First-principles data

Crystal; Space group; Method; Result
Sc3NiC4; Immm, No. 71; r²SCAN; "unscreened plasma frequency 2.63 eV; square root of the mean-square Fermi velocity 3.71 ×10⁵ m/s; ρλ 28.0 ×10⁻¹⁶ Ω m²; plasma frequency along the direction where it is lowest 1.62 eV; highest plasma frequency ωp in any direction 3.33 eV; product of bulk resistivity and mean free path (ρ0λ) along the optimal axis 18.9 ×10⁻¹⁶ Ω m²"
Sc5Mg5Ag2; C2/m, No. 12; r²SCAN; "unscreened plasma frequency 2.94 eV; square root of the mean-square Fermi velocity 2.95 ×10⁵ m/s; ρλ 19.0 ×10⁻¹⁶ Ω m²; plasma frequency along the direction where it is lowest 2.83 eV; highest plasma frequency ωp in any direction 3.12 eV; product of bulk resistivity and mean free path (ρ0λ) along the optimal axis 17.8 ×10⁻¹⁶ Ω m²"
Ba2PtAg3Sn4; P-4m2, No. 115; r²SCAN; "unscreened plasma frequency 4.62 eV; square root of the mean-square Fermi velocity 6.91 ×10⁵ m/s; ρλ 16.9 ×10⁻¹⁶ Ω m²; plasma frequency along the direction where it is lowest 2.27 eV; highest plasma frequency ωp in any direction 5.42 eV; product of bulk resistivity and mean free path (ρ0λ) along the optimal axis 12.5 ×10⁻¹⁶ Ω m²"
cobalt monosilicide; P2_1/c, No. 14; r²SCAN; "unscreened plasma frequency 1.15 eV; square root of the mean-square Fermi velocity 2.37 ×10⁵ m/s; ρλ 101 ×10⁻¹⁶ Ω m²; plasma frequency along the direction where it is lowest 1.01 eV; highest plasma frequency ωp in any direction 1.33 eV; product of bulk resistivity and mean free path (ρ0λ) along the optimal axis 69.1 ×10⁻¹⁶ Ω m²"
Zn7Ga6; R-3m, No. 166; r²SCAN; "unscreened plasma frequency 7.64 eV; square root of the mean-square Fermi velocity 10.8 ×10⁵ m/s; ρλ 9.88 ×10⁻¹⁶ Ω m²; plasma frequency along the direction where it is lowest 6.94 eV; highest plasma frequency ωp in any direction 7.96 eV; product of bulk resistivity and mean free path (ρ0λ) along the optimal axis 9.17 ×10⁻¹⁶ Ω m²"
Hf2Zr3Rh; Cmmm, No. 65; r²SCAN; "unscreened plasma frequency 3.85 eV; square root of the mean-square Fermi velocity 3.46 ×10⁵ m/s; ρλ 12.7 ×10⁻¹⁶ Ω m²; plasma frequency along the direction where it is lowest 3.01 eV; highest plasma frequency ωp in any direction 4.64 eV; product of bulk resistivity and mean free path (ρ0λ) along the optimal axis 9.45 ×10⁻¹⁶ Ω m²"
La4CSb2; I4/mmm, No. 139; r²SCAN+rVV10; "unscreened plasma frequency 2.89 eV; square root of the mean-square Fermi velocity 3.51 ×10⁵ m/s; ρλ 21.8 ×10⁻¹⁶ Ω m²; plasma frequency along the direction where it is lowest 2.77 eV; highest plasma frequency ωp in any direction 2.94 eV; product of bulk resistivity and mean free path (ρ0λ) along the optimal axis 20.8 ×10⁻¹⁶ Ω m²"
TiRe; Pm-3m, No. 221; r²SCAN; "unscreened plasma frequency 7.79 eV; square root of the mean-square Fermi velocity 6.99 ×10⁵ m/s; ρλ 6.28 ×10⁻¹⁶ Ω m²"